{"compound": "SrCuAs2O7", "space_group": "P21/c, No. 14", "method": "r²SCAN", "distance to the next valence band of its spin [eV]": 0.00}
{"compound": "Ba3Fe2TiO9", "space_group": "P63mc, No. 186", "method": "r2SCAN+U", "distance to the next valence band of its spin [eV]": 0.05}
{"compound": "BiCuNpO6", "space_group": "P-31c, No. 163", "method": "r²SCAN", "distance to the next valence band of its spin [eV]": 0.07}
{"compound": "Rb2Sc2US6", "space_group": "C2/m", "method": "r2SCAN+rVV10", "distance to the next valence band of its spin [eV]": 0.00}
{"compound": "K3Li2CuF8", "space_group": "P-3m1, No. 164", "method": "r²SCAN", "distance to the next valence band of its spin [eV]": 0.00}
{"compound": "TlMnPuS3", "space_group": "P21/m", "method": "r2SCAN+rVV10", "distance to the next valence band of its spin [eV]": 0.24}
{"compound": "MnSn2S3", "space_group": "Pnma, No. 62", "method": "r2SCAN+rVV10", "distance to the next valence band of its spin [eV]": 0.00}
{"compound": "CsRbCoCl4", "space_group": "P21/m, No. 11", "method": "r2SCAN+U+rVV10", "distance to the next valence band of its spin [eV]": 0.00}
{"compound": "MoSb4O12", "space_group": "I4/mmm", "method": "r2SCAN+U", "distance to the next valence band of its spin [eV]": 0.00}
{"compound": "FrAg3F6", "space_group": "P1, No. 1", "method": "r²SCAN", "distance to the next valence band of its spin [eV]": 0.15}
{"compound": "CdZnMnTe3", "space_group": "Imm2, No. 44", "method": "r2SCAN+rVV10", "distance to the next valence band of its spin [eV]": 0.00}
{"compound": "Th2PuN5", "space_group": "C2/c", "method": "r²SCAN", "distance to the next valence band of its spin [eV]": 0.10}
{"compound": "Li2CaUSe4", "space_group": "P2/m", "method": "r²SCAN", "distance to the next valence band of its spin [eV]": 0.37}
{"compound": "CsRuV2O8", "space_group": "C2/m, No. 12", "method": "r²SCAN", "distance to the next valence band of its spin [eV]": 0.02}
{"compound": "Gd5Ru2O12", "space_group": "C2/m, No. 12", "method": "r²SCAN", "distance to the next valence band of its spin [eV]": 0.15}
{"compound": "Li2ReO3", "space_group": "R-3c", "method": "r²SCAN", "distance to the next valence band of its spin [eV]": 0.00}